Computed values

DFT-r2SCAN gives KAu3Si2 (potassium gold silicide) (space group #12) an interband ε2 (0.5 eV) of 6.3, an interband ε2 (0.75 eV) of 8.7, an interband ε2 (1 eV) of 9.1, an interband ε2 (1.25 eV) of 13, an interband ε2 (1.5 eV) of 20 and an interband ε2 (2 eV) of 20.
DFT-r2SCAN predicts that brannerite-type magnesium metavanadate has a quadrupole coupling size (V) of 7.03 MHz and a highest NQR line (V) of 1.49 MHz.
r²SCAN+rVV10 gives TlUSe2F (space group #11) an energy above hull of 65 meV/atom, a cohesive energy of 4.72 eV/atom, a density of 7.33 g/cm³ and a formation energy with spin-orbit coupling of -1.762 eV/atom.
PBEsol+SOC gives Pt5ZnP (platinum zinc phosphide) (space group #123) an electron phonon coupling lambda of 0.32, a three lowest branches share of lambda of 35 %, a superconducting temperature of 0.00 K, a superconducting temperature anisotropic of 0.00 K, a Sommerfeld coefficient with phonon enhancement of 10 mJ/(K² mol of formula units) and a states of both spins at Fermi level of 0.48 per eV per atom.